DFT results

DFT (PBEsol) run on SrCaNCl (space group R-3m) finished: E_f = -1.58 eV per atom
DFT (r2SCAN) run on TlCuBrI (space group P3m1) finished: E_f = -0.59 eV per atom
PBEsol+D3 run on Cs₂AgAuCl₅F (space group Fmm2) finished: E_f = -1.40 eV per atom
vdW-DF2 run on LaWO₄ (space group C2/c) (remark: doubtful: it includes the strain energy of another functional's geometry) finished: E_f = -3.03 eV per atom